DFT results

Zr₄In (space group Imma, orthorhombic); r2SCAN meta-GGA; elastic constant (C11) 143 GPa; elastic constant (C12) 55.5 GPa; elastic constant (C13) 81.9 GPa; elastic constant (C22) 171 GPa; elastic constant (C23) 61.4 GPa; elastic constant (C33) 149 GPa
YAuIn₅ (space group P4/mmm, tetragonal); r2SCAN meta-GGA; states at Fermi level with spin-orbit coupling 0.36 per eV per atom